Q: What does r2SCAN meta-GGA give for the (100) surface of LaAgAl3 (I4mm)?
A: The work function is 4.0 eV.

Task: estimate the HSE06 hybrid DFT result for Mg2UTeO8 (#65).
Answer: computed band gap 3.3 eV

Q: What does HSE06 hybrid DFT give for In on Zn's site next to N on Se's site in zinc-blende ZnSe (F-43m)?
A: The net spin moment (charge 0) is 0 μB.

Task: estimate the r2SCAN meta-GGA result for Ti2N deposited on 4H-SiC(000-1).
Answer: interface energy 1.94 J/m²

Q: What does r2SCAN meta-GGA give for Ta5N6 (P63/mcm)?
A: The mean on site force constant (Ta) is 342 N/m and the mean on site force constant (N) is 264 N/m.

Task: estimate the r2SCAN+rVV10 result for Sr2Sc2Bi2S (I4/mmm).
Answer: field gradient Vzz (S) 1.98 ×10²¹ V/m², field gradient's asymmetry (S) 0.00, quadrupole coupling size (S) 3.32 MHz and highest NQR line (S) 1.66 MHz

Q: What does r2SCAN meta-GGA give for the Co-In-Sn compound Co3InSn5 (#191)?
A: The permittivity at 633 nm (ε1) is -9.1 and the permittivity at 633 nm (ε2) is 30.

Q: What does r2SCAN meta-GGA give for the Sc-Zr-Ir compound Sc2ZrIr9 (#123)?
A: The mean Bader basin volume (Sc) is 8.7 Å³, the mean Bader basin volume (Zr) is 10.8 Å³ and the mean Bader basin volume (Ir) is 17.1 Å³.

Task: estimate the r2SCAN meta-GGA result for the (101) surface of URh2Ge2 (I4/mmm) (ending in U over Rh).
Answer: work function 2.5 eV

Task: estimate the DFT (PBEsol) result for Ti3B4 (titanium boride) (#71).
Answer: electron-phonon coupling constant λ 0.206 and electrons' mean free path at 300 K 12.13 nm

Q: What does r2SCAN meta-GGA give for the Mo-Cr compound Mo3Cr5 (#65)?
A: The interband ε2 (3 eV) is 33 and the interband ε2 (5 eV) is 14.

Task: estimate the r2SCAN + SOC result for electron transport in Li2ZnGeS4 (#7).
Answer: Seebeck coefficient at 300 K (doping 1e+18 per cm³) -650 μV/K, Seebeck coefficient at 300 K (doping 1e+19 per cm³) -452 μV/K, Seebeck coefficient at 300 K (doping 1e+20 per cm³) -256 μV/K and Seebeck coefficient at 300 K (doping 1e+21 per cm³) -74 μV/K

Q: What does r2SCAN+rVV10 give for the Nb-Mn compound Nb5Mn (#123)?
A: The computed band gap is 0.0 eV.

Task: estimate the AM05 result for the (11-20) surface of Co-Cu compound CoCu3 (#187) (7.5 Å film).
Answer: work function 4.2 eV

Q: What does r2SCAN+rVV10 give for Pm-3m TiRu(100) on I-42d MgSiAs2(101)?
A: The shortest distance across is 2.37 Å and the interface dipole is -0.08 eV.

Task: estimate the r2SCAN+rVV10 result for a configurationally random alloy of GaxMn1−xSb (x = 0.633) (#216).
Answer: mixing energy 19.7 meV/atom, interaction parameter 0.170 eV per shared site, net spin moment 0.73 μB/atom, density 5.37 g/cm³ and volume above Vegard's law 0.0 %

Task: estimate the r2SCAN + SOC result for ReCO4N3H6 (P-1).
Answer: valence spin splitting 0.00 meV, valence spin splitting coefficient α 0.00 eV Å, conduction spin splitting 0.00 meV and conduction spin splitting coefficient α 0.00 eV Å

Task: estimate the r2SCAN+rVV10 with HSE06 band edges result for a V_{S} center in PbS (lead sulfide) (#63) (remark: further charges may be stable).
Answer: transition level above valence band (+2/+1) 0.95 eV, transition level below conduction band (+2/+1) 0.66 eV, transition level above valence band (+1/0) 1.00 eV and transition level below conduction band (+1/0) 0.61 eV

Task: estimate the r2SCAN+SOC result for a neutral H_{i} center in Au-Ag-Cu-In compound Au2AgCuIn2 (#115) (24-atom cell, from the pure elements) (remark: doubtful: it includes the strain energy of another functional's geometry).
Answer: defect formation energy 0.9 eV

Q: What does r2SCAN meta-GGA give for Ge2ON2 (#44)?
A: The rms displacement at 298 K (N, a) is 0.061 Å, the rms displacement at 298 K (N, b) is 0.093 Å and the rms displacement at 298 K (N, c) is 0.073 Å.

Q: What does r2SCAN meta-GGA give for the Ba-Sr-Al compound BaSr2Al5 (#194)?
A: The resistivity times mean free path along worst axis is 32.6 ×10⁻¹⁶ Ω m².

Task: estimate the HSE06 hybrid DFT result for Sn on In's site in In2TeO6 (P321) (site 3f at 0.71 0 0.5).
Answer: transition level above valence band (+1/0) 3.06 eV and transition level below conduction band (+1/0) 0.03 eV

Q: What does ensemble Monte Carlo (on r2SCAN's valleys corrected by HSE06) give for ordered Hg0.25Cd0.75Te (#121)?
A: The fall of the electrons' velocity between the field of its maximum and twice that field is 30 %, the maximum drift velocity of electrons is 1.46 10⁷ cm/s, the mean velocity of electrons over their first 50 nm at 100 kV/cm is 4.70 10⁷ cm/s and the drift velocity of electrons at 100 kV/cm is 0.46 10⁷ cm/s.

Q: What does r2SCAN+rVV10 give for a tetragonal TiAlN2(001) [rock salt (100)]/monoclinic InNbO4(110) stack (remark: this method failed a lab check: work of separation)?
A: The work of separation is 2.21 J/m².

Task: estimate the r2SCAN+rVV10 result for Rb3KCaCl6 (rubidium potassium calcium chloride) (#167).
Answer: energy of formation -2.5 eV per atom

Task: estimate the HISS result for NbV4Ir (F-43m) (on the lattice of NbV4Co).
Answer: density of states within about 0.2 eV of the Fermi level 0.840 states/eV per atom

Task: estimate the r2SCAN meta-GGA result for the Ag-In compound Ag8In (#139) (remark: doubtful).
Answer: density of states within about 0.2 eV of the Fermi level 0.288 states/eV per atom

Task: estimate the HSE06 hybrid DFT result for K2Be3SiAs4 (C222).
Answer: computed least direct gap 1.52 eV, computed band gap with spin-orbit coupling 1.41 eV and computed least direct gap with spin-orbit coupling 1.41 eV

Task: estimate the r2SCAN+U result for SrMg2NiF8 (Cmmm).
Answer: gap slope with pressure 20.7 meV/GPa, computed gap slope with log volume -1.92 eV, computed least direct gap slope with log volume -1.92 eV, log moment slope with log volume -0.02 and hydrostatic bulk modulus 92.5 GPa

Task: estimate the r2SCAN meta-GGA result for alpha-dicalcium silicate hydrate (Ca2SiO3(OH)2).
Answer: mean electron mass 0.49 electron masses

Task: estimate the r2SCAN meta-GGA result for CuAl2(P2O7)2 (#14).
Answer: energy above hull 0.0 meV/atom, cohesive energy 5.57 eV/atom and density 3.10 g/cm³

Task: estimate the r2SCAN meta-GGA result for the La-Zn compound La7Zn3 (#12).
Answer: elastic constant (C44) 19.3 GPa, elastic constant (C55) 10.6 GPa, elastic constant (C66) 16.8 GPa, elastic constant (C15) -1.1 GPa, elastic constant (C25) -2.8 GPa and elastic constant (C35) -1.3 GPa